Computed values

| Compound | Symmetry | Theory | Lowest optical-branch frequency at the BZ center (negative for an imaginary mode) [1/cm] |
|---|---|---|---|
| V2Re2Mo3 | C2/m | PET-MAD-S 1.6 (machine-learned potential) | 106.0 |